First-principles data

PET-OMAD-S (machine-learned potential) gives D022 TiAl3 a unit-cell volume of 124.8 Å³ and a number of atoms in the cell of 8. PBEsol predicts that InGa4As4Bi (Imm2) has a unit-cell volume (Z = 2) of 508.3 Å³. PET-OMat-S (machine-learned potential) predicts that CdHgSSe (P3m1) has a unit-cell volume of 113.8 Å³ and a number of atoms in the cell of 4. PBEsol predicts that Ca2Ag2Bi2Se3S3 (Pm) has a unit-cell volume of 299.1 Å³, a number of formula units Z of 1 and a volume per atom of 24.92 Å³.